## orthorhombic CuNi3O4 (space group Cmmm, #65)
r²SCAN+U results
total spin moment: 0.00 μB/formula unit

## orthorhombic Ca3InH2 (space group Cmcm, #63)
r2SCAN results
total spin moment: 0.93 μB/formula unit

## tetragonal VBBiO (space group P4/nmm, #129)
LDA results
remark: another spin order may be lower
total spin moment: 1.65 μB/formula unit

## trigonal NaHf4Al4C7 (space group P-3m1, #164)
r2SCAN results
total spin moment: 0.00 μB/formula unit

## Ni5Si3 (space group P63/mcm)
r2SCAN results
total spin moment: 0.00 μB/formula unit

## triclinic Pb4Cu(SO4)2(OH)6 (space group P-1, #2)
r2SCAN results
total spin moment: 1.00 μB/formula unit

## tetragonal FeCoB2 (space group I-4m2, #119)
LDA results
total spin moment: 1.53 μB/formula unit

## LiWSbO6 (space group Pbcn)
HSE06 results
total spin moment: 0.00 μB/formula unit